Calculated properties

FePdCu2 in P4mm, +2% uniaxial strain along [100]
functional: MACE-MPA-0 (machine-learned potential)
E_strain: 2.193 meV atom⁻¹
applied uniaxial stress (σ > 0 for tension): 2.594 GPa